Simulation summary

phonons alone in PBEsol, at 300 K run on ThIrAu in I4/mmm finished: electronic mean free path ℓ at T = 300 K = 20.9 nm